Simulation summary

TaNbO5 (space group Cc); r²SCAN; second-order elastic constant C11: 252 GPa; second-order elastic constant C12: 111 GPa; second-order elastic constant C13: 109 GPa; second-order elastic constant C22: 205 GPa; second-order elastic constant C23: 55.7 GPa; second-order elastic constant C33: 165 GPa
monoclinic CdSbP (space group #5), missing P atom, under the most favorable growth conditions for the defect; r2SCAN+rVV10 with HSE06 band edges; defect formation energy at mid-gap: 1.04 eV
(010)-oriented orthorhombic Pu3Co surface (space group #63), outermost layer Pu, subsurface 2 Pu; r²SCAN; local magnetic moment of the topmost Pu atoms: 5.19 Bohr magnetons; local magnetic moment of the topmost Co atoms: 1.18 Bohr magnetons
LiRh2As (space group Fm-3m), (331) surface; r²SCAN; surface energy per unit area: 1.11 J/m^2